Computed values

Bi3(TeO6)(BO3) in No. 173 | r2SCAN | powder SHG coefficient 3.70 pm/V | max. d_SHG (all polarizations parallel) 6.91 pm/V | nonlinear optical Miller delta δM 0.070 pm/V
YWN3 in No. 161 | r2SCAN | powder SHG coefficient 48.6 pm/V | max. d_SHG (all polarizations parallel) 82.5 pm/V | nonlinear optical Miller delta δM 0.051 pm/V
HgBeTe2 in No. 26 | r2SCAN | powder SHG coefficient 57.8 pm/V | max. d_SHG (all polarizations parallel) 113 pm/V | nonlinear optical Miller delta δM 0.102 pm/V
γ-lithium thiophosphate | r2SCAN | powder SHG coefficient 3.95 pm/V | max. d_SHG (all polarizations parallel) 5.86 pm/V | nonlinear optical Miller delta δM 0.168 pm/V
Hf3ZrO8 in No. 121 | r2SCAN | powder SHG coefficient 0.41 pm/V | max. d_SHG (all polarizations parallel) 0.57 pm/V | nonlinear optical Miller delta δM 0.007 pm/V
GaAl3As4 in No. 215 | r2SCAN | powder SHG coefficient 34.2 pm/V | max. d_SHG (all polarizations parallel) 46.7 pm/V | refractive index 2.994 | nonlinear optical Miller delta δM 0.068 pm/V [lab value: Al0.75Ga0.25As (alloy, F-43m): refractive index 3.08 (film, at 1310 nm, m-line grating coupling)]
potassium lithium sulfate in No. 159 | r2SCAN | powder SHG coefficient 0.55 pm/V | max. d_SHG (all polarizations parallel) 0.74 pm/V | nonlinear optical Miller delta δM 0.328 pm/V